Simulation summary

Calculations on monoclinic Bi<sub>2</sub>CdS<sub>4</sub> (space group C2/m) with HSE06+D3 yield a calculated E<sub>g</sub> of 1.95 eV.

With r²SCAN, we obtain for Ba2Au3ZnGe4 (space group P-4m2) a V/N of 22.5 Å³/atom.

With r2SCAN+rVV10, we obtain for Cs2LiLaI6 (space group P-3m1) a V/N of 43.7 Å³/atom.

With r2SCAN + spin-orbit coupling, we obtain for holes in orthorhombic germanium disulfide (space group Fdd2) (remark: The holes are so heavy that they may hop rather than move in bands, which the calculation assumes) a Seebeck coefficient at 300 K and a carrier concentration of 1e+18 cm⁻³ of 747 uV/K, a Seebeck coefficient at 300 K and a carrier concentration of 1e+19 cm⁻³ of 549 uV/K, a Seebeck coefficient at 300 K and a carrier concentration of 1e+20 cm⁻³ of 352 uV/K and a Seebeck coefficient at 300 K and a carrier concentration of 1e+21 cm⁻³ of 165 uV/K.

Calculations on monoclinic BaGa<sub>2</sub>I<sub>8</sub> (space group C2/m) with r2SCAN+rVV10 yield a V/N of 43.5 Å³/atom.

Calculations on tetragonal ordered PtNiGe<sub>0.5</sub>Si<sub>0.5</sub> (space group P4mm) with GGA-PBEsol yield a N(E) within ~0.4 eV of E<sub>F</sub> of 0.198 states/eV per atom.

With r2SCAN with HSE06 band edges, we obtain for Y vacancy in YAg2GaS4 (space group P1) (site 1a at 0.86 0.08 0.44) (remark: further charges may be stable) a number of unpaired electrons in the +1 charge state of 0.00, a number of unpaired electrons in the 0 charge state of 1 and a number of unpaired electrons in the -3 charge state of 0.00.

Calculations on electrons in CeHf3O8 (space group P1) with r2SCAN + spin-orbit coupling (remark: The electrons are so heavy that they may hop rather than move in bands, which the calculation assumes) yield a Seebeck coefficient at 300 K and a carrier concentration of 1e+18 cm⁻³ of -810 uV/K, a Seebeck coefficient at 300 K and a carrier concentration of 1e+19 cm⁻³ of -612 uV/K, a Seebeck coefficient at 300 K and a carrier concentration of 1e+20 cm⁻³ of -413 uV/K and a Seebeck coefficient at 300 K and a carrier concentration of 1e+21 cm⁻³ of -210 uV/K.